r2SCAN+U+rVV10 run on MnGaICl4 (C2/m, monoclinic) finished: unit-cell volume (28 atoms) = 847.6 Å³
MACE-MPA-0 (machine-learned potential) run on Mn4Pt3Ni (P4/mmm, tetragonal) finished: unit-cell volume = 115.4 Å³, number of formula units Z = 1
HSE run on AgGa2PSe2 (I-4m2, tetragonal) finished: unit-cell volume = 281.1 Å³, number of atoms in the cell = 12, volume per atom = 23.42 Å³
HSE06+D3 run on gray As finished: unit-cell volume (hexagonal axes, 6 atoms) = 120.8 Å³
GGA-PBE run on AgNSe3 (R3c, rhombohedral) finished: unit-cell volume (hexagonal axes) = 655.7 Å³, number of formula units Z = 6
r²SCAN run on Hf3ZrN (C2/m, monoclinic) finished: unit-cell volume (20 atoms) = 375.4 Å³
DFT-LDA run on TiVO4 (Cmmm, orthorhombic) finished: unit-cell volume = 116.9 Å³, number of formula units Z = 2, volume per atom = 9.741 Å³
r2SCAN+rVV10 run on GdI3 (R-3, rhombohedral) finished: unit-cell volume (hexagonal axes) = 1031 Å³, number of formula units Z = 6
r²SCAN run on Sc2CAs (P63/mmc) finished: unit-cell volume = 130.3 Å³, number of atoms in the cell = 8
rigid-ion Morse (force field) run on Sr2ZrTiO6 (P4mm) (remark: doubtful) finished: unit-cell volume (10 atoms) = 133.2 Å³
r²SCAN run on Hf4Mn5Fe3 (Amm2) finished: unit-cell volume (24 atoms) = 363.6 Å³, volume per atom = 15.15 Å³
r2SCAN+SOC run on CaAuZn2Si (I4mm, tetragonal) finished: unit-cell volume (Z = 2) = 185.9 Å³
r2SCAN+D3(BJ) run on S (C2221) finished: unit-cell volume (8 atoms) = 198.1 Å³
GGA-PBE run on MnP-type PdSi (Pnma) finished: unit-cell volume (Z = 4) = 120.4 Å³, volume per atom = 15.05 Å³
r2SCAN+rVV10 run on KTeF5 (Pbcm, orthorhombic) finished: unit-cell volume (28 atoms) = 460.3 Å³
SevenNet-l3i5 (machine-learned potential) run on WNbVSi6 (P2, monoclinic) finished: unit-cell volume (9 atoms) = 124.0 Å³, volume per atom = 13.78 Å³
GGA-PBEsol run on Cu13Ge2 (P-1, triclinic) finished: unit-cell volume = 177.3 Å³, number of formula units Z = 1
r²SCAN run on BaBi2SnS6 (P2_1/m, monoclinic) finished: unit-cell volume = 502.8 Å³, number of atoms in the cell = 20, volume per atom = 25.14 Å³
r²SCAN run on WNi4 (I4/m) finished: unit-cell volume = 113.6 Å³, number of atoms in the cell = 10
WC run on alpha-quartz SiO2 finished: unit-cell volume = 109.4 Å³, number of atoms in the cell = 9
HSE run on Ti2IrAl5 (C2/m, monoclinic) finished: unit-cell volume (Z = 2) = 244.4 Å³
r²SCAN run on Al2SnSe (I-42d, tetragonal) finished: unit-cell volume (Z = 4) = 429.6 Å³
GGA-PBEsol run on MgSc2ZrO6 (P2_1/c, monoclinic) finished: unit-cell volume = 219.3 Å³, number of formula units Z = 2
r²SCAN run on UMg3Ir4 (P4/mmm) finished: unit-cell volume (8 atoms) = 128.5 Å³
HSE06+D3 run on Cr3Si-type Mo3Al finished: unit-cell volume (Z = 2) = 114.4 Å³
rVV10 run on Ti4Ta4Se3S (I4mm, tetragonal) finished: unit-cell volume = 451.1 Å³, number of formula units Z = 2
GGA-PBEsol run on Na (Im-3m, cubic) finished: unit-cell volume = 72.68 Å³, number of atoms in the cell = 2
MACE-MPA-0 (machine-learned potential) run on GaAl3O6 (R-3, rhombohedral) finished: unit-cell volume (hexagonal axes, 60 atoms) = 542.5 Å³
r²SCAN run on InSn (P4/mmm, tetragonal) finished: unit-cell volume = 53.77 Å³, number of formula units Z = 1
r²SCAN run on MgPd3In3 (R-3m, rhombohedral) finished: unit-cell volume (hexagonal axes, 21 atoms) = 399.2 Å³
r²SCAN run on Ge4SnSe2Te3 (R3m, rhombohedral) finished: unit-cell volume (hexagonal axes, 30 atoms) = 810.2 Å³
r2SCAN+SOC run on ScAgAl (Amm2) finished: unit-cell volume (Z = 2) = 112.7 Å³